DFT results

At the DFT-r2SCAN level, YScAl in P-62m shows a Sc–Al nearest-neighbor distance of 2.88 Å and an Y–Al nearest-neighbor distance of 3.17 Å.
At the r2SCAN+U+rVV10 level, KCaTiBr6 in C2/c shows a Ti–Br nearest-neighbor distance of 2.59 Å, a Ca–Br nearest-neighbor distance of 2.86 Å and a K–Br nearest-neighbor distance of 3.21 Å.
According to r2SCAN+rVV10, Ba2BiAs in Cmcm has a Bi–As nearest-neighbor distance of 2.81 Å and a Ba–As nearest-neighbor distance of 3.35 Å.
At the DFT-r2SCAN level, MgFe3Rh4 in R-3m shows a Fe–Rh nearest-neighbor distance of 2.55 Å and a Mg–Rh nearest-neighbor distance of 2.63 Å.
At the r2SCAN+U+rVV10 level, RbMgMnCl5 in C2/c shows a Mn–Cl nearest-neighbor distance of 2.36 Å, a Mg–Cl nearest-neighbor distance of 2.41 Å and a Rb–Cl nearest-neighbor distance of 3.18 Å.
At the DFT-r2SCAN level, Na3LiPb3O8 in R-3m shows a Pb–O nearest-neighbor distance of 2.17 Å, a Li–O nearest-neighbor distance of 2.20 Å and a Na–O nearest-neighbor distance of 2.38 Å.
At the r2SCAN+rVV10 level, AlSiS in R-3m shows a shortest Si–Si distance of 2.30 Å and an Al–S nearest-neighbor distance of 2.34 Å.
According to r2SCAN+rVV10, Ag2BeSnSe4 in I-4 has a Be–Se nearest-neighbor distance of 2.23 Å, a Sn–Se nearest-neighbor distance of 2.56 Å and an Ag–Se nearest-neighbor distance of 2.63 Å.
According to DFT-r2SCAN, Zn5Ga in Amm2 has a shortest Zn–Zn distance of 2.55 Å and a Zn–Ga nearest-neighbor distance of 2.62 Å.
According to DFT-r2SCAN, V3Pd in Cmmm has a shortest V–V distance of 2.53 Å and a V–Pd nearest-neighbor distance of 2.64 Å.
According to r2SCAN+rVV10, Rb2Ag2BaI6 in C2/m has an Ag–I nearest-neighbor distance of 2.72 Å, a Ba–I nearest-neighbor distance of 3.39 Å and a Rb–I nearest-neighbor distance of 3.61 Å.
According to r2SCAN+rVV10, KY2I7 in Cmmm has an Y–I nearest-neighbor distance of 2.98 Å and a K–I nearest-neighbor distance of 4.08 Å.
At the r2SCAN+U level, CuMg30NiO32 in P4/mmm shows a Ni–O nearest-neighbor distance of 2.02 Å, a Cu–O nearest-neighbor distance of 2.07 Å and a Mg–O nearest-neighbor distance of 2.07 Å.
According to r2SCAN+U+rVV10, Cs3RbCo2Cl8 in P-3m1 has a Co–Cl nearest-neighbor distance of 2.23 Å, a Rb–Cl nearest-neighbor distance of 3.04 Å and a Cs–Cl nearest-neighbor distance of 3.27 Å.
According to DFT-r2SCAN, Tl2U3OsO12 in Cm has an Os–O nearest-neighbor distance of 1.91 Å, a U–O nearest-neighbor distance of 2.07 Å and a Tl–O nearest-neighbor distance of 2.71 Å.
At the DFT-r2SCAN level, Sc6Ru5Au in Immm shows a Sc–Ru nearest-neighbor distance of 2.73 Å and a Sc–Au nearest-neighbor distance of 2.84 Å.
At the DFT-r2SCAN level, PrMo6S8 in R-3 shows a Mo–S nearest-neighbor distance of 2.40 Å and a Pr–S nearest-neighbor distance of 2.81 Å.
At the DFT-r2SCAN level, Mg2Pd8Sb in Immm shows a Pd–Sb nearest-neighbor distance of 2.55 Å, a Mg–Pd nearest-neighbor distance of 2.68 Å and a shortest Pd–Pd distance of 2.73 Å.
According to DFT-r2SCAN, ScMg3Ag2 in P63/mmc has a Mg–Ag nearest-neighbor distance of 2.75 Å, a shortest Mg–Mg distance of 3.01 Å and a Sc–Ag nearest-neighbor distance of 3.09 Å.
According to DFT-r2SCAN, Ag5AuZn2 in Pbam has an Au–Zn nearest-neighbor distance of 2.78 Å and a shortest Ag–Ag distance of 2.83 Å.
According to r2SCAN+rVV10, K4Ce3AcSe8 in R-3m has a Ce–Se nearest-neighbor distance of 3.00 Å, an Ac–Se nearest-neighbor distance of 3.09 Å and a K–Se nearest-neighbor distance of 3.27 Å.
According to DFT-r2SCAN, CmSiBO5 in P31 has a B–O nearest-neighbor distance of 1.44 Å, a Si–O nearest-neighbor distance of 1.60 Å and a nearest-neighbour distance d(Cm–O) of 2.37 Å.
According to DFT-r2SCAN, BaRh4Sb2O12 in I4/m has a Sb–O nearest-neighbor distance of 1.95 Å, a Rh–O nearest-neighbor distance of 2.00 Å and a Ba–O nearest-neighbor distance of 2.76 Å.
At the r2SCAN+U level, Li2CuCl4 in C2/m shows a Cu–Cl nearest-neighbor distance of 2.30 Å and a Li–Cl nearest-neighbor distance of 2.49 Å.
According to DFT-r2SCAN, TmAlB4 in Pbam has a shortest B–B distance of 1.72 Å, an Al–B nearest-neighbor distance of 2.27 Å and a Tm–B nearest-neighbor distance of 2.60 Å.
According to DFT-r2SCAN, CaPt2Au4 in I4/mmm has a shortest Pt–Pt distance of 2.73 Å, a shortest Au–Au distance of 2.79 Å and a Ca–Au nearest-neighbor distance of 2.90 Å.
According to r2SCAN+rVV10, Mg5InBi4 in C2/m has a Mg–Bi nearest-neighbor distance of 2.87 Å and an In–Bi nearest-neighbor distance of 3.13 Å.
According to DFT-r2SCAN, La2Co3CuAs4 in P-4m2 has a Co–As nearest-neighbor distance of 2.35 Å, a Cu–As nearest-neighbor distance of 2.52 Å and a La–As nearest-neighbor distance of 3.15 Å.
At the r2SCAN+U level, Sr10Cu5WMo4O30 in C2/m shows a Mo–O nearest-neighbor distance of 1.91 Å, a W–O nearest-neighbor distance of 1.92 Å, a Cu–O nearest-neighbor distance of 1.97 Å and a Sr–O nearest-neighbor distance of 2.62 Å.
According to DFT-r2SCAN, KPu(PO4)2 in C2/m has a P–O nearest-neighbor distance of 1.48 Å, a Pu–O nearest-neighbor distance of 2.11 Å and a K–O nearest-neighbor distance of 2.80 Å.
According to DFT-r2SCAN, CrAs2F in C2 has a Cr–F nearest-neighbor distance of 1.93 Å and a shortest As–As distance of 2.44 Å.
At the r2SCAN+rVV10 level, C8H12O4 in P-1 shows a H–O nearest-neighbor distance of 0.98 Å, a C–H nearest-neighbor distance of 1.08 Å and a C–O nearest-neighbor distance of 1.22 Å.